First-principles data

Calculations on a neutral Sb vacancy (site 1 of 2) in Y4Sb3S (Cmmm) (32-atom cell) with HSE12 yield a density of states within about 0.4 eV of the Fermi level of 0.271 states/eV per atom.
With DFT-r2SCAN, we obtain for RaPaO3 (No. 62) a volume of 18.2 Å³/atom.
Calculations on BaPaO3 (Pm-3m) with r²SCAN shifted to the HSE06 gap yield a direct absorption at 589 nm of 7.1 per μm and an efficiency of an ideal solar cell 0.5 μm thick by direct absorption of 20.9 %.
With DFT-r2SCAN, we obtain for TlPaTeO6 (P-31c) a field gradient Vzz (O) of 9.52 ×10²¹ V/m², a field gradient's asymmetry (O) of 0.04, a quadrupole coupling size (O) of 5.89 MHz and a highest NQR line (O) of 1.77 MHz.